Computed values

Calculations on PbSn₃Cs₄Sb₄ (space group P3m1) with HSE06 hybrid DFT yield a lowest zone-centre optic mode frequency (negative when imaginary) of 33.74 cm-1.
Calculations on Cd3Hg2STe4 (space group R3m) with PET-OMAD-S (machine-learned potential) yield a shear modulus (VRH average) of 12.68 GPa, an E_Hill of 34.57 GPa, an elastic constant C11 of 62.96 GPa, an elastic constant C12 of 32.29 GPa, an elastic constant C13 of 30.05 GPa and an elastic constant C33 of 67.71 GPa.
With r2SCAN + spin-orbit coupling, we obtain for chalcopyrite MgSiAs2 (space group I-42d) an energy separation between the VBM and the split-off band of 0.28 eV, a valence-band spin splitting Δ_v of 4 meV, a valence-band linear Rashba/Dresselhaus spin-splitting coefficient of 0.18 eV Å and a SOC-induced conduction-band spin splitting of 0.00 meV.
Calculations on HfScCuS₄ (space group Imma) with HSE06 + spin-orbit coupling yield a thermopower S (undoped, T = 600 K) of -202 μV K⁻¹ and a thermopower S (undoped, T = 900 K) of -114 μV K⁻¹.
Calculations on Ta6MoW4Co (space group Imm2) with HSE12 yield a calculated VBM–CBM gap of 0.00 eV.
Calculations on AgYSeS (space group R-3m) with r2SCAN meta-GGA yield a K/G of 3.65, a longitudinal sound velocity of 4.10 km s⁻¹, a transverse sound velocity of 1.84 km s⁻¹, a mean sound velocity v_m of 2.07 km s⁻¹, a Debye temperature θ_D of 216 K and a κ_L,min of 0.53 W/m·K.
With r2SCAN+rVV10, we obtain for IrLa₃S₂ (space group I4/mmm) a volume of 25.9 A^3/atom.
Calculations on Al₂Au₄Mg₃ (space group C2/m) with r2SCAN meta-GGA yield an electric field gradient V_zz at Al of 2.87 ×10²¹ V/m², a η of the EFG at Al of 0.32, an absolute value of eQV_zz/h at the aluminum nucleus of 10.2 MHz and a highest NQR transition frequency for Al of 2.99 MHz.